Computed values

Crystal & Space group & Case & Method & Remark & Magnetic moment [μ_B/atom] \\
\hline
Ba3Cr4(AsP3O12)(PO4)5 & P1 & - & r2SCAN+U & the magnetic order is undecided & 0.19 \\
LaSnBi & Cmcm & - & r2SCAN & - & 0.00 \\
NaCl-type ScBi & - & - & r2SCAN+rVV10 & - & 0.00 \\
orthorhombic RbFeU$_2$S$_4$ & Cmcm & - & r2SCAN & - & 0.38 \\
cubic CsW$_2$O$_6$ & Fd-3m & - & r2SCAN & - & 0.11 \\
rhombohedral Ni$_6$MnFe$_2$Si$_3$O$_{16}$ & R3m & - & r2SCAN & the magnetic order is undecided & 0.61 \\
V3MoO6 & R3 & - & r2SCAN & doubtful & 0.30 \\
orthorhombic TaVPt$_6$ & Cmmm & - & vdW-DF & - & 0.12 \\
tetragonal Cs$_2$EuH$_4$ & I4/mmm & - & r2SCAN+rVV10 & - & 0.00 \\
monoclinic TlCuSbBr$_6$ & C2 & - & r2SCAN+U+rVV10 & - & 0.00 \\
tetragonal ZrSiSe & P4/nmm & - & rev-vdW-DF2 & - & 0.00 \\
rhombohedral NaLi$_2$VF$_6$ & R3 & - & r2SCAN+U & - & 0.20 \\
rhombohedral Tl$_2$BaSe$_2$ & R-3m & - & r2SCAN & - & 0.00 \\
tetragonal LaMnGe & P4/nmm & +2% uniaxial strain along [001], other dimensions held & LDA & - & 0.53 \\
hexagonal La$_2$Si$_3$O$_9$ & P6$_3$/m & - & PBE0 & - & 0.00 \\
monoclinic Mg$_5$Pt$_3$ & C2/m & - & r2SCAN & - & 0.00 \\
Ti6FeCo & I4/mmm & - & r2SCAN & - & 0.03 \\
monoclinic Fe$_2$Se$_3$ & C2/m & - & r2SCAN+rVV10 & - & 0.00 \\
tetragonal Fr$_2$MnI$_2$Cl$_4$ & I4/mmm & - & HISS & - & 0.33 \\
rhombohedral In$_7$Si$_2$ & R-3m & - & r2SCAN & - & 0.00 \\
chalcopyrite ZnSnP$_2$ & - & - & HSEsol & - & 0.00 \\
monoclinic Zn$_3$V$_9$O$_{16}$ & C2 & - & r2SCAN+U & - & 0.00 \\
Bi2MnTe4 & R-3m & - & BEEF-vdW & in its own antiferromagnetic order & 0.00 \\
tetragonal Co$_2$ZnAl & P4/mmm & - & r2SCAN & - & 0.00 \\